r2SCAN with HSE06 band edges run on ZnWN₂ (P6₃/mmc), W self-interstitial (Wᵢ) (remark: further charges may be stable) finished: (+2/+1) CTL above the VBM = 0.55 eV, (+2/+1) CTL below the CBM = 0.41 eV, (+1/0) CTL above the VBM = 0.80 eV, (+1/0) CTL below the CBM = 0.16 eV
r²SCAN run on half-Heusler ZrPdPb (F4̄3m) finished: zirconium phonon band centre = 158 cm^-1, palladium phonon band centre = 147 cm^-1, lead phonon band centre = 101 cm^-1
r²SCAN run on Y₄PdSn₃ (Pmm2) finished: g(EF) = 0.62 per eV per atom
r²SCAN run on Pd₆Sn₂Te (P6̄2m) finished: g(EF) = 0.33 per eV per atom
r2SCAN+rVV10 run on C₆H₇O₂P (Pna2₁) finished: me* along c = 1.9 m₀, electron effective mass along b = 2.0 m₀, effective electron mass in the a direction = 33 m₀
r2SCAN+rVV10 run on C₁₀H₁₃NO (P1) finished: number of electrons in occupied 2p states per N atom = 4.1, normalized first moment of the occupied N 2p projected density of states about the VBM = -5.16 eV
r2SCAN+rVV10 run on YNiTiS₅ (Pnnm) finished: V/N = 19.0 Å^3/atom
LDA run on Hf₂S (dihafnium sulfide) (P6₃/mmc), -1.2% uniaxial strain along [11-20] finished: V/N = 18.3 Å^3/atom
r²SCAN run on NdPdSn (P-62m) finished: elastic constant C11 = 152 GPa, elastic constant C12 = 57.8 GPa, elastic constant C13 = 74.6 GPa, elastic constant C33 = 140 GPa, elastic constant C44 = 51.9 GPa
r2SCAN+U run on Cu₁₇Mg₇O₂₄ (Pmm2) finished: mean Bader atomic volume of copper = 9.5 Å^3, mean Bader atomic volume of magnesium = 4.6 Å^3, mean Bader atomic volume of oxygen = 11.8 Å^3
r²SCAN run on Sm2Zn(SO4)2(TeO3)2 (P-1) (remark: 4f levels left out) finished: E_hull = 0.0 meV/atom, calculated density = 5.10 g/cc, ΔEf with SOC = -2.064 eV/atom
r²SCAN run on TiNbMnCo (P4mm) finished: magnetisation μ0M = 0.22 T, spin polarization at the Fermi level = 66 %